{"compound": "In10Ge21Sb29Se40 glass (at.%)", "method": "r2SCAN with HSE06's shift", "remark": "a learned potential made the glass", "refractive index n at λ = 1550 nm": 4.458}
{"compound": "Y4GaPTe2", "space_group": "P2/m", "method": "r2SCAN+rVV10", "P 3p-band center vs. EF (occupied states) [eV]": -2.95, "Te 5s PDOS per atom integrated over occupied states": 1.6, "Te 5s-band center vs. EF (occupied states) [eV]": -12.08, "Te 5p PDOS per atom integrated over occupied states": 4.5, "Te 5p-band center vs. EF (occupied states) [eV]": -3.69}
{"compound": "Bi2GeO5", "space_group": "Cmc21", "system": "at 300 K", "method": "DFT (r2SCAN)", "cutoff frequency for 50% of the phonon heat transport [cm^-1]": 42, "cutoff frequency for 90% of the phonon heat transport [cm^-1]": 403}
{"compound": "Sc4VRu5", "space_group": "P4/mmm", "method": "DFT (r2SCAN)", "C_abs/V of a small sphere in water (400–700 nm) [μm²/μm³]": 12, "C_abs/V of a small sphere in water (700–1350 nm) [μm²/μm³]": 5.9}
{"compound": "C12H24Br2CaN6O7", "space_group": "C2", "method": "r2SCAN+rVV10", "shear modulus [GPa]": 6.3, "Young modulus [GPa]": 17.0, "Poisson's ratio": 0.34, "ρ_calc [g/cm3]": 1.82, "bulk modulus [GPa]": 16.9, "universal anisotropy index A^U": 1.3}
{"compound": "LaNbO4", "space_group": "I41/a", "system": "(0 0 1)-oriented surface, terminated by 2 O over LaNb", "method": "DFT (r2SCAN)", "offset of occupied surface levels above the VB edge [eV]": 0.18, "scalar surface stress ½ Tr f (positive if tensile) [N/m]": 1.6}
{"compound": "Ba3Zn3Ga", "space_group": "C2/m", "method": "DFT (r2SCAN)", "partial DOS of Ba 5d states at EF per eV and Ba atom": 0.88, "partial DOS of Zn 3d states at EF per eV and Zn atom": 0.008, "partial DOS of Ga 4s states at EF per eV and Ga atom": 0.025, "partial DOS of Ga 4p states at EF per eV and Ga atom": 0.72}
{"compound": "SrLaSn6", "space_group": "R-3m", "method": "DFT (r2SCAN)", "width of the energy range where the principal components of Re ε differ in sign [eV]": 0.00, "average imaginary part of the interband relative permittivity (800–2500 nm)": 62}
{"compound": "V4Fe4Ir5", "space_group": "I4/m", "system": "(1 0 0)-oriented surface, 4.7 Å film", "method": "DFT-PBEsol", "remark": "doubtful", "nearest-neighbor distance averaged over all atoms [Å]": 2.394, "extent of the slab's atomic coordinates along the surface normal [Å]": 4.578, "minimum distance between any two atoms [Å]": 2.225}
{"compound": "Pd2Pt9Zn", "space_group": "P4/mmm", "method": "DFT (r2SCAN)", "R(450 nm) [%]": 68, "R(550 nm) [%]": 76, "R(633 nm) [%]": 77, "R(650 nm) [%]": 77}
{"compound": "PdGeSe3", "space_group": "C2/m", "system": "at 300 K", "method": "r2SCAN+rVV10", "lattice thermal conductivity κL in the a direction [W/mK]": 1.1, "b-direction phonon thermal conductivity kph [W/mK]": 20, "κph ∥ c [W/mK]": 1.1}
{"compound": "CsTmCdTe3", "space_group": "Cmcm", "method": "r2SCAN+rVV10 and r2SCAN", "conduction-band Fröhlich electron–phonon coupling constant": 1.76, "electron polaron stabilization energy [meV]": 28, "electron polaron effective mass [mₑ]": 0.70, "Fröhlich coupling constant α for holes": 1.68, "polaron binding energy Ep (holes) [meV]": 27, "effective mass of the hole polaron [mₑ]": 0.61}
{"compound": "CaHfO3", "space_group": "Imma", "method": "DFT (r2SCAN)", "electronic contribution to the dielectric constant": 4.07, "ionic dielectric constant": 46.3, "refractive index (RI)": 2.02, "birefringence δ": 0.011, "reflectance R (hν < Eg)": 0.114, "clamped-ion polarisability [Å³ per formula unit]": 7.77}
{"compound": "Pd6Au5Zn", "space_group": "Cmmm", "method": "DFT (r2SCAN)", "bulk elastic modulus [GPa]": 163}
{"compound": "Zr4Sb2AsP", "space_group": "P-3m1", "system": "(11-20) surface, 3.8 Å film", "method": "DFT-PBEsol", "density of states N(E) averaged over approximately EF ± 0.2 eV [states/eV per atom]": 0.580}
{"compound": "SrZnGa2Sn", "space_group": "Imm2", "method": "DFT (r2SCAN)", "interband ε2 at 0.5 eV": 112, "interband ε2 at 0.75 eV": 44, "interband ε2 at 1 eV": 26, "interband ε2 at 1.25 eV": 17, "interband ε2 at 1.5 eV": 22, "interband ε2 at 2 eV": 23}
{"compound": "LaInF6", "space_group": "Fm-3m", "method": "DFT (r2SCAN)", "conduction-band Fröhlich electron–phonon coupling constant": 5.67, "Fröhlich coupling constant α for holes": 9.65, "mean LO phonon frequency ωLO [meV]": 43}
{"compound": "BaMn3O6", "space_group": "C2/m", "method": "hybrid DFT (HSE06)", "highest Mn on-site moment magnitude within atom-centered spheres [μB]": 3.35}
{"compound": "SrWN3", "space_group": "P1", "method": "HSE06 + spin-orbit coupling", "thermopower S (undoped, best-conducting direction, 900 K) [μV K⁻¹]": -710, "intrinsic Seebeck coefficient along the second most conductive axis at 900 K [μV K⁻¹]": 83, "undoped Seebeck coefficient along the third-best conducting direction at 900 K [μV K⁻¹]": 758}
{"compound": "Zn2OS", "space_group": "I-42d", "system": "-1.2% biaxial strain in the (100) plane", "method": "DFT-PBEsol", "calculated smallest direct gap [eV]": 1.178}
{"compound": "MgAl2TiO6", "space_group": "R3", "system": "vacancy on the titanium sublattice (V_Ti), in the growth that favours it most", "method": "r2SCAN with HSE06 band edges", "formation energy in the 0 charge state with the Fermi level at the valence band maximum [eV]": 7.44, "formation energy in the -3 charge state with the Fermi level at the valence band maximum [eV]": 13.31, "formation energy in the -4 charge state with the Fermi level at the valence band maximum [eV]": 16.70}
{"compound": "ZnB4O7", "space_group": "Cmcm", "system": "p-type carriers", "method": "HSE06 + spin-orbit coupling", "Seebeck coefficient S at T = 900 K and doping concentration 1e+18 cm⁻³ [μV K⁻¹]": 744, "Seebeck coefficient S at T = 900 K and doping concentration 1e+19 cm⁻³ [μV K⁻¹]": 546, "Seebeck coefficient S at T = 900 K and doping concentration 1e+20 cm⁻³ [μV K⁻¹]": 349, "Seebeck coefficient S at T = 900 K and doping concentration 1e+21 cm⁻³ [μV K⁻¹]": 164}
{"compound": "BaCuIrO5", "space_group": "C2/c", "method": "r2SCAN+U", "barium electric field gradient (Vzz) [×10²¹ V/m²]": 14.1, "asymmetry parameter of the electric field gradient at Ba": 0.21, "absolute value of eQV_zz/h at the barium nucleus [MHz]": 80.7, "highest Ba NQR frequency [MHz]": 40.6, "copper electric field gradient (Vzz) [×10²¹ V/m²]": -16.7, "asymmetry parameter of the electric field gradient at Cu": 0.06}
{"compound": "Y3Ni8Ga", "space_group": "R3m", "method": "DFT (r2SCAN)", "lightness (L*)": 80, "CIE a*": 1, "CIELAB b* (+ yellow, − blue)": 5, "C*": 5}